First-principles data

1. zinc metaborate in I-4: HSE06 unit cell volume (14 atoms) 116.1 Å³
2. CsZr11Al3Sb2 in P4/mmm: r2SCAN unit cell volume (17 atoms) 424.8 Å³
3. loellingite iron diarsenide: vdW-DF conventional cell volume (Z = 2) 99.50 Å³, volume per atom 16.58 Å³
4. ilmenite-type magnesium metastannate: r2SCAN conventional cell volume (hexagonal axes, 30 atoms) 338.7 Å³
5. ZrTi4C4 in I4/m: HSE06 unit-cell volume 211.5 Å³, number of atoms in the cell 18
6. Mn5La2B4 in Fmmm: r2SCAN volume of the unit cell 603.0 Å³, number of formula units Z 4
7. ZnTe in F-43m: optB86b-vdW unit cell volume (8 atoms) 230.2 Å³
8. KO3I in P2_1/m: AM05 unit cell volume 198.3 Å³, number of atoms in the cell 10, volume per atom 19.83 Å³